Computed values

r2SCAN+rVV10 run on Tl3Ce2NdS6 in C2/m finished: net magnetic moment excluding Nd 4f moments = 2 μB per formula unit, magnetic polarization J without the 4f moments of neodymium = 0.069 T